{"formula": "Mg2RhSi", "sg": "P6_3/mmc", "xc": "MACE-MPA-0 (machine-learned potential)", "conventional cell volume (Z = 2) [Å³]": 135.1}
{"formula": "Cd5Se3Te2", "sg": "R3m", "xc": "bond-order (force field)", "volume of the conventional unit cell (hexagonal axes) [Å³]": 899.2, "number of atoms in the cell": 30}
{"formula": "GeO7SiY2", "sg": "Cm", "xc": "SevenNet-l3i5 (machine-learned potential)", "unit cell volume (22 atoms) [Å³]": 307.5}
{"formula": "GeTaW", "sg": "P3m1", "xc": "DFT (PBEsol)", "unit-cell volume (3 atoms) [Å³]": 50.80}
{"formula": "ZrPdNiGa", "sg": "F-43m", "xc": "mBEEF", "volume of the unit cell (16 atoms) [Å³]": 242.5, "volume per atom [Å³]": 15.16}
{"formula": "Al2Co5Ga3", "sg": "R-3m", "xc": "MACE-MPA-0 (machine-learned potential)", "unit cell volume (hexagonal axes) [Å³]": 353.9, "number of formula units Z": 3, "volume per atom [Å³]": 11.80}
{"formula": "zincblende HgTe", "xc": "WC", "cell volume (Z = 4) [Å³]": 278.5, "volume per atom [Å³]": 34.81}
{"formula": "HgMg5O6", "sg": "P2/m", "xc": "MACE-MPA-0 (machine-learned potential)", "unit cell volume [Å³]": 126.2, "number of formula units Z": 1}
{"formula": "CuGaN2Rb", "sg": "P-4m2", "xc": "PET-OMat-S (machine-learned potential)", "unit cell volume [Å³]": 89.25, "number of atoms in the cell": 5, "volume per atom [Å³]": 17.85}
{"formula": "Cu2Ni2P4Sr3", "sg": "P-3m1", "xc": "r2SCAN meta-GGA", "volume of the unit cell (Z = 1) [Å³]": 211.1}
{"formula": "GaMoO6W", "sg": "Pc", "xc": "r2SCAN+U", "unit-cell volume [Å³]": 197.1, "number of formula units Z": 2, "volume per atom [Å³]": 10.95}
{"formula": "cubic double perovskite Ba2NaO6Os", "xc": "SevenNet-0 (machine-learned potential)", "cell volume [Å³]": 593.5, "number of formula units Z": 4}
{"formula": "RbAlF4", "sg": "P4/mmm", "xc": "BEEF-vdW", "cell volume [Å³]": 90.56, "number of formula units Z": 1, "volume per atom [Å³]": 15.09}
{"formula": "CsF6LuRb2", "sg": "Fm-3m", "xc": "r2SCAN meta-GGA", "unit cell volume (40 atoms) [Å³]": 936.4}
{"formula": "GdRhWO6", "sg": "P-31c", "xc": "r2SCAN+U", "conventional cell volume [Å³]": 229.5, "number of formula units Z": 2}
{"formula": "O12PbRe4", "sg": "Im-3m", "xc": "r2SCAN meta-GGA", "volume of the unit cell [Å³]": 441.7, "number of atoms in the cell": 34}
{"formula": "AsNbTe", "sg": "Immm", "xc": "r2SCAN meta-GGA", "cell volume V (Z = 4) [Å³]": 256.7}
{"formula": "Nb4W5", "sg": "I4/mmm", "xc": "r2SCAN meta-GGA", "volume of the conventional unit cell [Å³]": 300.8, "number of atoms in the cell": 18}
{"formula": "Cd2(SO3)(SO4)", "sg": "Pm", "xc": "r2SCAN meta-GGA", "volume of the conventional unit cell (Z = 1) [Å³]": 141.2}
{"formula": "Sc2Si", "sg": "P-62m", "xc": "DFT (PBEsol)", "unit cell volume (9 atoms) [Å³]": 176.2}
{"formula": "CoGa5Sc", "sg": "P4/mmm", "xc": "BEEF-vdW", "cell volume V [Å³]": 115.0, "number of atoms in the cell": 7}
{"formula": "CaSnSr", "sg": "Pnma", "xc": "HSE06 hybrid DFT", "cell volume V [Å³]": 423.7, "number of atoms in the cell": 12, "volume per atom [Å³]": 35.31}
{"formula": "CdCu2GeS3Se", "sg": "Cm", "xc": "r2SCAN+rVV10", "unit cell volume [Å³]": 324.4, "number of atoms in the cell": 16}
{"formula": "Ag2CdSnTe4", "sg": "I-42m", "xc": "r2SCAN meta-GGA", "volume of the conventional unit cell (Z = 2) [Å³]": 543.4, "volume per atom [Å³]": 33.96}
{"formula": "Sr2Ca2Pt3", "sg": "R-3m", "xc": "r2SCAN meta-GGA", "conventional cell volume (hexagonal axes, 21 atoms) [Å³]": 544.1}
{"formula": "BiGe2SbTe6", "sg": "Cm", "xc": "DFT (PBEsol)", "unit cell volume [Å³]": 588.3, "number of atoms in the cell": 20}
{"formula": "Ge", "sg": "R-3m", "xc": "DFT (PBEsol)", "volume of the unit cell (hexagonal axes) [Å³]": 56.98, "number of atoms in the cell": 3}
{"formula": "BaTh4IrPt4", "sg": "Cmcm", "xc": "r2SCAN+rVV10", "cell volume (40 atoms) [Å³]": 998.8}
{"formula": "Bi2Cs2Pt", "sg": "Cmcm", "xc": "DFT (PBEsol)", "volume of the unit cell [Å³]": 792.5, "number of atoms in the cell": 20, "volume per atom [Å³]": 39.63}
{"formula": "F6LuTl", "sg": "P-6", "xc": "r2SCAN+rVV10", "unit cell volume [Å³]": 101.0, "number of formula units Z": 1}
{"formula": "Ag6BiF12", "sg": "R-3", "xc": "r2SCAN meta-GGA", "conventional cell volume (hexagonal axes, 57 atoms) [Å³]": 885.8, "volume per atom [Å³]": 15.54}
{"formula": "Sc2Te4Zr", "sg": "Cmmm", "xc": "HSE06 hybrid DFT", "conventional cell volume (14 atoms) [Å³]": 387.2}